Simulation summary

Crystal; Symmetry; Case; Functional; Remark; Result
CsCl-type CoSi; Pm-3m; -0.8% uniaxial strain along [001]; r2SCAN; -; net moment 0.46 μB per atom
CaAg2Sn; Fm-3m; -; r2SCAN; -; states at the Fermi level 0.21 per eV per atom
BeSiP2; I-42d; electrons; HSE06 + SOC; -; "Seebeck coefficient at 600 K (doping 1e+18 per cm³) -578 μV/K; Seebeck coefficient at 600 K (doping 1e+19 per cm³) -381 μV/K; Seebeck coefficient at 600 K (doping 1e+20 per cm³) -192 μV/K; Seebeck coefficient at 600 K (doping 1e+21 per cm³) -66 μV/K"
Bi2Se2S; R-3m; -; r²SCAN+rVV10 and r²SCAN; -; mean electronic permittivity 14.18
Zr8Si2P9; R-3m; -; a learned potential, on a structure that the potential relaxed and DFT didn't; -; "volume by a learned potential, on a structure that it relaxed and DFT didn't 18.85 Å³ per atom; formation energy by a learned potential, on a structure that it relaxed and DFT didn't -1.227 eV per atom; energy above rivals by a learned potential, on a structure that it relaxed and DFT didn't 77 meV per atom"
Pt3Ge2 (211) surface; Pnma; -; r2SCAN; -; surface energy 0.89 J/m²
Cr2N (chromium heminitride); P2/c; -; r2SCAN; -; "states at the Fermi level per eV per atom of its element (Cr 3d) 0.13; states at the Fermi level per eV per atom of its element (N 2p) 0.029"
MgBeS2; I-42d; -; r2SCAN; -; mean electron mass 0.42 electron masses
V4Cr2Ga3C3; C2/c; -; r2SCAN; -; "nearest neighbours (V–C) 2.00 Å; nearest neighbours (Cr–C) 2.01 Å; nearest neighbours (Cr–Ga) 2.64 Å"
Nb3Te4(10-10) on top of CdF2(110); -; -; r²SCAN+rVV10; this method failed a lab check: work of separation; work of separation 1.20 J/m²
HfV2WO10; P4; at 10 GPa; r2SCAN; -; median energy of the optical transitions 5.885 eV
LiInSnCl6; P-31c; -; r²SCAN+rVV10; -; mean electron mass 1.10 electron masses
BaZn(CO3)F2; P63/m; lithium incorporated on the zinc sublattice (Li_{Zn}); HSE06; further charges may be stable; "transition level above valence band (0/-1) 0.81 eV; transition level below conduction band (0/-1) 6.34 eV"
Mn3As2; C2/m; -; r2SCAN; -; volume 17.1 Å³ per atom
LaPtTe; C2/m; -; r²SCAN+rVV10; -; "interband onset 0.68 eV; sunlight absorbed by an opaque piece 58 %; daylight through a 10 nm film 29 %; width of hyperbolic range 0.00 eV; mean interband ε2 from 800 to 2500 nm 4.3"
BaTeO4; Pbcn; -; r²SCAN shifted to the HSE06 gap; -; "refractive index at 589 nm (along a) 1.79; refractive index at 589 nm (along b) 1.82; refractive index at 589 nm (along c) 1.80"